Calculated properties

Cu6AuAl (P-6m2, No. 187) by DFT-r2SCAN → L* 88, CIE a* 1, CIELAB b* 8, CIELAB chroma C* 9
GaAl2AsSb2 (P3m1, No. 156), Sn_{Al} defect (site 1 of 4), site fraction 1/16 by PET-OMat-S (machine-learned potential) → substitution energy E_sub 0.86 eV
K2CuBi (Cmcm) by r2SCAN+D4 → lowest zone-center optical phonon frequency (negative if imaginary) -27.59 cm^-1, one-third of the trace of the high-frequency dielectric tensor 6.978, long-wavelength index of refraction (isotropic average) 2.642
VCo4Al5 (P4/mmm, No. 123), neutral Al_{Co} defect (site 1 of 2), 40-atom supercell by DFT-PBEsol → density of states within about 0.4 eV of the Fermi energy 0.529 states/eV per atom
V5W4Si7 (I222, No. 23), NM calculation by DFT-r2SCAN → mean atomic volume 13.3 Å³ per atom
NaMgBO3 (C2/c, No. 15), (111) facet by r2SCAN+rVV10 → surface energy σ 1.17 J m⁻²
RuNb3S6 (P6322) by DFT-HSE06 → largest unsigned sphere-projected magnetic moment among ruthenium sites 0.35 μB
rock-salt SnSb (Fm-3m), (110) surface, ending in SnSb over SnSb by r2SCAN+rVV10 → surface relaxation Δz of the outer Sn atoms (relative to the slab center, outward positive) -0.22 angstrom, surface relaxation Δz of the outer Sb atoms (relative to the slab center, outward positive) 0.11 angstrom
In2Te2S (Imm2, No. 44), (110) facet, outermost layer Te, subsurface In by r2SCAN+rVV10 → surface energy σ 0.45 J m⁻²
Ni(001) on TaN-ended TaN(0001) (ε-TaN structure) by r2SCAN+rVV10 → separation work 3.11 J m⁻², work of adhesion (capped at twice the metal surface energy) 3.11 J m⁻², Young–Dupré contact angle 86 °, interfacial separation 1.87 angstrom
Pt2AuSi4 (R-3m) by DFT-r2SCAN → mean atomic volume 16.6 Å³ per atom
Mn5PdPt4 (Pmmm, No. 47) by DFT-r2SCAN → maximum spin moment within an atomic sphere 4.07 μB